{"formula": "chromium(II) sulfide (CrS)", "sg": "#194", "xc": "MACE-MPA-0 (machine-learned potential)", "remark": "doubtful: it relaxed to a cell whose proportions differ from the given one's by over 8%", "volume of the unit cell [Å³]": 57.01, "number of atoms in the cell": 4, "volume per atom [Å³]": 14.25}